Calculated properties

[PBE] monoclinic GaInS3 [Cm, no. 8], Cd_In (6-fold site), x_Cd = 16.7%: cell length a = 17.09 Å, lattice parameter b = 3.765 Å, cell length c = 7.251 Å, average bond length at the dopant site (6 nearest neighbors) = 2.695 Å, relative change in volume per atom = 3.547 %
[PBEsol] rock salt CaSe [Fm-3m, no. 225]: B_0 = 52 GPa; vs measured: bulk modulus 52 GPa (298 K, isothermal)
[r2SCAN+rVV10] trigonal Bi2CaO2F [P-3m1, no. 164]: magnetization M = 0.00 μB/atom
[rev-vdW-DF2] orthorhombic BiCsF4 [Pnma, no. 62]: density ρ = 6.63 g/cm3, energy relative to the most stable decomposition products = 11 meV per atom